Cs2EuI4 [I4/mmm] by r2SCAN+rVV10 -> cell volume (14 atoms) 744.5 Å³
MoTeSe [P-3m1] by r2SCAN+D4 -> unit cell volume (Z = 2) 139.5 Å³
W4Cr [I4/m] by HSE06 -> unit-cell volume 149.9 Å³, number of formula units Z 2
NaLi2Zr3Rh3Sn3 [Imm2] by HSE06 -> conventional cell volume 406.9 Å³, number of formula units Z 2
BaCa2Ti3F18 [Immm] by PET-MAD-S 1.6 (machine-learned potential) -> volume of the conventional unit cell 915.4 Å³, number of atoms in the cell 48
Li4H8O4I2BrCl [Pm] by MACE-MPA-0 (machine-learned potential) -> unit cell volume 294.3 Å³, number of atoms in the cell 20
SiGe [P3m1] by MACE-MPA-0 (machine-learned potential) -> volume of the unit cell 174.3 Å³, number of formula units Z 4
MoSiO2 [P3m1] by rev-vdW-DF2 -> cell volume (Z = 1) 46.18 Å³
TaWS5 [C2/c] by GGA-PBEsol -> cell volume (Z = 4) 588.6 Å³, volume per atom 21.02 Å³
PrFe4B4 [P42/n] by GGA-PBE -> unit-cell volume (18 atoms) 190.4 Å³
AuIn4 [C2/m] by GGA-PBEsol -> conventional cell volume (10 atoms) 239.7 Å³
LuAu2 [P6/mmm] by OFR2 -> conventional cell volume 60.07 Å³, number of formula units Z 1, volume per atom 20.02 Å³
Be2CuScTe4 [I-42m] by r²SCAN -> volume of the conventional unit cell (Z = 2) 423.6 Å³
RuSn2 [I4/mcm] by r²SCAN -> volume of the unit cell (Z = 4) 234.8 Å³, volume per atom 19.57 Å³
CaBC5 [C2] by r²SCAN -> unit cell volume 151.1 Å³, number of formula units Z 2
W3Tc [Pm-3n] by GGA-PBEsol -> volume of the unit cell 123.4 Å³, number of atoms in the cell 8
CuSnGeO5 [C2/c] by GGA-PBEsol -> unit cell volume (Z = 4) 383.1 Å³
Eu2Pd5AuH [Ima2] by r²SCAN -> unit cell volume 605.9 Å³, number of formula units Z 4
TaMoCrC [P4/nmm] by r²SCAN -> unit-cell volume (80 atoms) 1047 Å³
SnHf2SiO8 [Immm] by r²SCAN -> unit cell volume 267.3 Å³, number of formula units Z 2
1T-TaS2 by LDA -> cell volume V (3 atoms) 53.62 Å³, volume per atom 17.87 Å³
GdIr3BeB [P63/mmc] by r²SCAN -> cell volume V 164.8 Å³, number of atoms in the cell 12
Nd11Ni4In9 [Cmmm] by r²SCAN -> unit cell volume 1235 Å³, number of formula units Z 2
Ba2Mn2OSe2F2 [I4/mmm] by CHGNet 0.3.0 (machine-learned potential) -> volume of the conventional unit cell (Z = 2) 375.0 Å³
Mg3Sb2 [P-3m1] by r2SCAN+rVV10 -> unit cell volume (5 atoms) 129.6 Å³
V2Ru [P-3m1] by GGA-PBEsol -> cell volume (6 atoms) 77.74 Å³
cubic perovskite BaTiO3 by CHGNet 0.3.0 (machine-learned potential) -> unit-cell volume 65.75 Å³, number of atoms in the cell 5
TaPt7 [C2/m] by EAM (force field) -> volume of the conventional unit cell 246.6 Å³, number of formula units Z 2
BaCuAs [P63/mmc] by r2SCANh -> unit cell volume 150.7 Å³, number of formula units Z 2
ScIr2Ga4 [R-3m] by rVV10 -> cell volume V (hexagonal axes) 355.5 Å³, number of atoms in the cell 21, volume per atom 16.93 Å³
Sc2PH2 [P-3m1] by r²SCAN -> conventional cell volume 65.55 Å³, number of formula units Z 1, volume per atom 13.11 Å³
Cd2STe [Pmn21] by PET-OMAD-S+D3(BJ) (machine-learned potential) -> conventional cell volume 224.5 Å³, number of atoms in the cell 8, volume per atom 28.07 Å³